Computed values

Task: estimate the r2SCAN+rVV10 result for C12H16N2O (P-1).
Answer: mean Bader basin volume (C) 10.3 Å³, mean Bader basin volume (H) 6.5 Å³, mean Bader basin volume (O) 15.7 Å³ and mean Bader basin volume (N) 10.9 Å³

Task: estimate the r2SCAN+U+rVV10 result for Cl$_8$Cs$_3$Cu$_2$Mn (P2$_1$/m).
Answer: mean Bader basin volume (Cs) 36.9 Å³, mean Bader basin volume (Cu) 14.2 Å³, mean Bader basin volume (Mn) 11.1 Å³ and mean Bader basin volume (Cl) 30.9 Å³

Q: What does DFT (r2SCAN) give for LiBaGdS3 (Cmcm)?
A: The mean Bader basin volume (Li) is 3.3 Å³, the mean Bader basin volume (Ba) is 26.9 Å³, the mean Bader basin volume (Gd) is 16.6 Å³ and the mean Bader basin volume (S) is 32.7 Å³.

Task: estimate the DFT (r2SCAN) result for Hf$_9$Mo$_4$Ni (P6$_3$/mmc).
Answer: mean Bader basin volume (Hf) 18.2 Å³, mean Bader basin volume (Mo) 22.2 Å³ and mean Bader basin volume (Ni) 21.6 Å³

Task: estimate the r2SCAN+U result for Rb4CoO4 (P42/nmc).
Answer: mean Bader basin volume (Rb) 25.1 Å³, mean Bader basin volume (Co) 8.5 Å³ and mean Bader basin volume (O) 18.2 Å³

Task: estimate the r2SCAN+rVV10 result for Ag2ZnSiTe4 (I-42m).
Answer: mean Bader basin volume (Ag) 24.7 Å³, mean Bader basin volume (Zn) 17.6 Å³, mean Bader basin volume (Si) 16.9 Å³ and mean Bader basin volume (Te) 37.9 Å³

Q: What does DFT (r2SCAN) give for B$_6$EuO$_{12}$Ra$_2$ (R-3)?
A: The mean Bader basin volume (Ra) is 28.9 Å³, the mean Bader basin volume (Eu) is 18.8 Å³, the mean Bader basin volume (B) is 1.7 Å³ and the mean Bader basin volume (O) is 16.7 Å³.

Task: estimate the r2SCAN+rVV10 result for alpha-GeSe.
Answer: mean Bader basin volume (Ge) 19.9 Å³ and mean Bader basin volume (Se) 27.4 Å³

Q: What does DFT (r2SCAN) give for Gd3Ni6Ga2 (Im-3m)?
A: The mean Bader basin volume (Gd) is 18.9 Å³, the mean Bader basin volume (Ni) is 14.1 Å³ and the mean Bader basin volume (Ga) is 16.8 Å³.

Task: estimate the DFT (r2SCAN) result for O$_9$Sr$_3$Tc$_2$Zn (P-3m1).
Answer: mean Bader basin volume (Sr) 16.0 Å³, mean Bader basin volume (Zn) 7.9 Å³, mean Bader basin volume (Tc) 9.3 Å³ and mean Bader basin volume (O) 12.3 Å³

Task: estimate the DFT (r2SCAN) result for La3Co2Ga9 (Immm).
Answer: mean Bader basin volume (La) 21.6 Å³, mean Bader basin volume (Co) 15.7 Å³ and mean Bader basin volume (Ga) 18.9 Å³

Task: estimate the DFT (r2SCAN) result for GeMg$_2$SiSr (I4mm).
Answer: mean Bader basin volume (Sr) 20.4 Å³, mean Bader basin volume (Mg) 7.2 Å³, mean Bader basin volume (Ge) 40.0 Å³ and mean Bader basin volume (Si) 39.8 Å³

Q: What does DFT (r2SCAN) give for F$_2$NNaO$_4$S$_2$ (P2$_1$/c)?
A: The mean Bader basin volume (Na) is 8.6 Å³, the mean Bader basin volume (N) is 16.3 Å³, the mean Bader basin volume (S) is 4.1 Å³, the mean Bader basin volume (O) is 18.2 Å³ and the mean Bader basin volume (F) is 16.0 Å³.

Q: What does r2SCAN+rVV10 give for Sb$_5$Y$_4$Zr (I4/m)?
A: The mean Bader basin volume (Y) is 16.6 Å³, the mean Bader basin volume (Zr) is 17.0 Å³ and the mean Bader basin volume (Sb) is 40.0 Å³.

Task: estimate the r2SCAN+rVV10 result for SiC$_6$N$_4$H$_8$F$_6$ (Cmmm).
Answer: mean Bader basin volume (Si) 2.3 Å³, mean Bader basin volume (C) 10.0 Å³, mean Bader basin volume (N) 11.8 Å³, mean Bader basin volume (H) 3.2 Å³ and mean Bader basin volume (F) 15.0 Å³

Q: What does DFT (r2SCAN) give for Dy$_2$Mo$_3$Si$_4$ (P2$_1$/c)?
A: The mean Bader basin volume (Dy) is 15.3 Å³, the mean Bader basin volume (Mo) is 16.7 Å³ and the mean Bader basin volume (Si) is 17.4 Å³.

Q: What does DFT (r2SCAN) give for MgScZnZr (F-43m)?
A: The mean Bader basin volume (Sc) is 13.6 Å³, the mean Bader basin volume (Mg) is 9.5 Å³, the mean Bader basin volume (Zr) is 26.5 Å³ and the mean Bader basin volume (Zn) is 30.8 Å³.

Q: What does r2SCAN+rVV10 give for Cs8AuCl3 (C2/m)?
A: The mean Bader basin volume (Cs) is 63.3 Å³, the mean Bader basin volume (Au) is 56.2 Å³ and the mean Bader basin volume (Cl) is 42.1 Å³.

Q: What does r2SCAN+rVV10 give for Au$_3$ClCs$_6$H$_2$ (C2/m)?
A: The mean Bader basin volume (Cs) is 40.9 Å³, the mean Bader basin volume (Au) is 49.1 Å³, the mean Bader basin volume (H) is 22.6 Å³ and the mean Bader basin volume (Cl) is 37.8 Å³.

Task: estimate the r2SCAN+U result for Sr$_2$Fe$_2$F$_{10}$·H$_2$O (Cmce).
Answer: mean Bader basin volume (Sr) 16.3 Å³, mean Bader basin volume (Fe) 7.3 Å³, mean Bader basin volume (O) 15.9 Å³, mean Bader basin volume (H) 1.4 Å³ and mean Bader basin volume (F) 14.3 Å³

Q: What does DFT (r2SCAN) give for ZrPd5In4 (P4/mmm)?
A: The mean Bader basin volume (Zr) is 13.1 Å³, the mean Bader basin volume (Pd) is 19.4 Å³ and the mean Bader basin volume (In) is 17.1 Å³.

Task: estimate the r2SCAN+rVV10 result for C$_{38}$H$_{30}$Ge$_2$O$_2$Pt (P-1).
Answer: mean Bader basin volume (Pt) 27.9 Å³, mean Bader basin volume (Ge) 13.9 Å³, mean Bader basin volume (H) 6.8 Å³, mean Bader basin volume (C) 11.8 Å³ and mean Bader basin volume (O) 19.5 Å³

Q: What does DFT (r2SCAN) give for C$_3$Nb$_2$Sc$_2$ (C2/m)?
A: The mean Bader basin volume (Sc) is 10.0 Å³, the mean Bader basin volume (Nb) is 16.4 Å³ and the mean Bader basin volume (C) is 14.3 Å³.

Task: estimate the r2SCAN+rVV10 result for Ag$_3$Br$_9$Os (Cc).
Answer: mean Bader basin volume (Ag) 20.0 Å³, mean Bader basin volume (Os) 15.0 Å³ and mean Bader basin volume (Br) 32.2 Å³

Task: estimate the DFT (r2SCAN) result for Au$_3$In$_6$Sr (P2$_1$/m).
Answer: mean Bader basin volume (Sr) 19.1 Å³, mean Bader basin volume (Au) 27.5 Å³ and mean Bader basin volume (In) 23.6 Å³

Q: What does DFT (r2SCAN) give for GeMoTi$_2$ (P4/mmm)?
A: The mean Bader basin volume (Ti) is 10.7 Å³, the mean Bader basin volume (Mo) is 20.6 Å³ and the mean Bader basin volume (Ge) is 20.4 Å³.

Q: What does DFT (r2SCAN) give for LiNdGeO4 (Pbcn)?
A: The mean Bader basin volume (Li) is 3.0 Å³, the mean Bader basin volume (Nd) is 16.0 Å³, the mean Bader basin volume (Ge) is 7.3 Å³ and the mean Bader basin volume (O) is 14.0 Å³.

Task: estimate the DFT (r2SCAN) result for Ag$_5$Ca$_2$Zn$_{12}$ (R-3m).
Answer: mean Bader basin volume (Ca) 14.3 Å³, mean Bader basin volume (Ag) 18.7 Å³ and mean Bader basin volume (Zn) 16.7 Å³

Task: estimate the DFT (r2SCAN) result for PSe$_3$Y$_4$ (Cmmm).
Answer: mean Bader basin volume (Y) 15.9 Å³, mean Bader basin volume (P) 30.7 Å³ and mean Bader basin volume (Se) 32.0 Å³

Task: estimate the DFT (r2SCAN) result for AlCa$_2$O$_5$Rh (Cmc2$_1$).
Answer: mean Bader basin volume (Ca) 11.2 Å³, mean Bader basin volume (Al) 3.4 Å³, mean Bader basin volume (Rh) 12.4 Å³ and mean Bader basin volume (O) 12.8 Å³

Q: What does r2SCAN+rVV10 give for AuSeSn (Pnma)?
A: The mean Bader basin volume (Au) is 23.4 Å³, the mean Bader basin volume (Sn) is 22.0 Å³ and the mean Bader basin volume (Se) is 27.0 Å³.

Task: estimate the DFT (r2SCAN) result for CaIn$_3$Pd$_4$Sr$_2$ (P-4m2).
Answer: mean Bader basin volume (Sr) 20.9 Å³, mean Bader basin volume (Ca) 14.5 Å³, mean Bader basin volume (Pd) 28.3 Å³ and mean Bader basin volume (In) 25.0 Å³